With r²SCAN+rVV10, we obtain for orthorhombic LaTeI [Pmmn, #59] a valence-band density-of-states effective mass of 2.0 m_e, a NV (300 K) of 7.2e+19 per cm³ and an E(VB) − E(VB−1) of 0.01 eV.
Calculations on SnGeSe3 [P21/c] with r²SCAN+rVV10 yield a valence-band density-of-states effective mass of 1.0 m_e, a NV (300 K) of 2.6e+19 per cm³ and an E(VB) − E(VB−1) of 0.19 eV.
With r²SCAN+rVV10, we obtain for Ca(ClO2)2 [Ccce] a valence-band density-of-states effective mass of 6.4 m_e, a NV (300 K) of 4.1e+20 per cm³ and an E(VB) − E(VB−1) of 0.00 eV.
With r²SCAN+rVV10, we obtain for orthorhombic silicon diarsenide [Pnma, #62] a valence-band density-of-states effective mass of 1.3 m_e, a NV (300 K) of 3.7e+19 per cm³ and an E(VB) − E(VB−1) of 0.00 eV.
With r²SCAN+rVV10, we obtain for triclinic GaSe₂ [P1̄, #2] a valence-band density-of-states effective mass of 4.0 m_e, a NV (300 K) of 2e+20 per cm³ and an E(VB) − E(VB−1) of 1.09 eV.
Calculations on orthorhombic NaH₂I [Pmmn, #59] with r²SCAN+rVV10 yield a valence-band density-of-states effective mass of 8.2 m_e, a NV (300 K) of 5.9e+20 per cm³ and an E(VB) − E(VB−1) of 0.00 eV.
With r²SCAN+rVV10, we obtain for C7H6CuN4 [Cmcm] a valence-band density-of-states effective mass of 9.4 m_e, a NV (300 K) of 7.3e+20 per cm³ and a ΔE to next VB (same spin) of 0.37 eV.
Calculations on monoclinic palladium(II) selenite [P2₁/m, #11] with r²SCAN+rVV10 yield a valence-band density-of-states effective mass of 2.7 m_e, a NV (300 K) of 1.1e+20 per cm³ and an E(VB) − E(VB−1) of 0.70 eV.